| compound | space group | method | remark | magnetic moment [μB/formula unit] |
|---|---|---|---|---|
| Tl2GeCl4 | Aea2, orthorhombic | r²SCAN+rVV10 | - | 0.00 |
| strontium zinc oxide (SrZn2O3) | Cmc21, orthorhombic | r²SCAN0 | - | 0.00 |
| SrPt2In5 intermetallic | Immm, orthorhombic | r2SCAN | - | 0.00 |
| Zr2OsZn intermetallic | Fm-3m, cubic | r2SCAN | - | 0.00 |
| Y2MnV3Al4C2 | Fmmm, orthorhombic | PBEsol | not the ground state | 1.92 |
| lead cadmium tungsten oxide (Pb2CdWO6) | C2, monoclinic | r2SCAN | - | 0.00 |
| WCrSi3C5 | P3m1, trigonal | PBEsol | another spin order may be lower | 1.45 |
| LaRh5Sn2 | Immm | r2SCAN | - | 0.00 |
| Sb2SiS6 | Fdd2, orthorhombic | r²SCAN+rVV10 | - | 0.00 |
| calcium palladium germanide (Ca2Pd3Ge) | R-3m, rhombohedral | r²SCAN+rVV10 | - | 0.00 |
| strontium manganese oxide (SrMnO3) | C2221, orthorhombic | PBEsol | - | 0.00 |
| Mo2CoNi2 intermetallic | I4mm, tetragonal | r2SCAN | another spin order may be lower | 2.09 |
| calcium magnesium manganese oxide (CaMg6MnO8) | P4/mmm, tetragonal | r²SCAN+U | - | 0.00 |
| IrBe3 intermetallic | I4/mmm, tetragonal | PBEsol | - | 0.00 |
| Ba4MnSn3O12 | Im-3m | r²SCAN+U | - | 3.0 |
| titanium arsenide (TiAs) | P-6m2, hexagonal | LDA+SOC | another spin order may be lower | 0.57 |
| indium manganese fluoride (InMnF3) | Ama2, orthorhombic | optB88-vdW | not the ground state | 5.0 |
| KCuSe | P63/mmc | r2SCAN | - | 0.00 |
| gallium aluminum oxide (Ga3AlO6) | R-3, rhombohedral | r2SCAN | - | 0.00 |
| tin sulfide (Sn3S4) | C2/m, monoclinic | r²SCAN+rVV10 | - | 0.00 |
| SbFeO3 | R3c | PBEsol | not the ground state; doubtful | 4.80 |
| potassium iron sulfide (K6FeS4) | P63mc, hexagonal | r²SCAN+rVV10 | - | 0.00 |
| calcium nickel boride (Ca3Ni7B2) | R-3m, rhombohedral | r2SCAN | - | 0.00 |
| Fe2Co3 | I4/mmm | LDA | - | 10.11 |